SiSn in P63mc; GGA-PBE; volume of the conventional unit cell 111.6 Å³; number of formula units Z 2
Sr2AuO2Cl in R-3m; GGA-PBEsol; volume of the conventional unit cell (hexagonal axes, 18 atoms) 389.4 Å³
CoNiSi4 in P4/mmm; PET-MAD-S 1.6 (machine-learned potential); volume of the conventional unit cell 75.86 Å³; number of formula units Z 1
MgCd2BeS4 in Pm; r2SCAN meta-GGA; volume of the conventional unit cell 173.7 Å³; number of formula units Z 1
ordered Cd0.5Hg0.5Se in P4/mmm; MACE-MPA-0 (machine-learned potential); volume of the conventional unit cell (4 atoms) 96.97 Å³
NbFeB in P-62m; GGA-PBEsol; volume of the conventional unit cell (9 atoms) 96.66 Å³
Y2GaTe in R-3m; r2SCAN meta-GGA; volume of the conventional unit cell (hexagonal axes) 331.6 Å³; number of formula units Z 3
CrIrPt in I4mm; r2SCAN meta-GGA; volume of the conventional unit cell (Z = 2) 84.36 Å³; volume per atom 14.06 Å³